Computed values

ZrTa2 [P63/mmc] / EAM (force field) / bulk modulus: 142 GPa